DFT results

At the PET-OMat-S (machine-learned potential) level, hexagonal VSi2 shows a cell volume V of 115.3 Å³ and a number of atoms in the cell of 9. At the HSE06 hybrid DFT level, tetragonal BaPbAl4S8 (space group P422) shows a unit cell volume (Z = 1) of 342.3 Å³.